Calculated properties

Ga in place of Ge or Si at the interface of NiSi0.5Ge0.5(010) on Si0.5Ge0.5(001), 1.62×10¹⁴ per cm²
functional: HSE06
remark: an idealized interface; the same calculation in r2SCAN failed its lab check
impurity segregation energy (interface minus bulk Si0.5Ge0.5): -1.07 eV
impurity segregation energy (interface minus bulk NiSi0.5Ge0.5): -0.02 eV
impurity transfer energy from bulk Si0.5Ge0.5 to bulk NiSi0.5Ge0.5: -1.05 eV
change in n-type Schottky barrier height (doped − undoped): 0.03 eV

PtMn3 (space group I4/mmm)
functional: r2SCAN
density of states at the Fermi energy including spin-orbit interaction: 0.39 per eV per atom
cohesive energy Ec including the spin-orbit interaction: 4.18 eV/atom

Pt2SrO6 (space group P-31m)
functional: r2SCAN
elastic tensor component C11: 203 GPa
elastic tensor component C12: 120 GPa
elastic tensor component C13: 64.7 GPa
elastic tensor component C33: 101 GPa
elastic tensor component C44: 40.0 GPa
elastic tensor component C15: 12.1 GPa

CsCrSe2O8 (space group P-3)
functional: r2SCAN
valence-band separation Ev1 − Ev2 within the VBM spin channel: 0.18 eV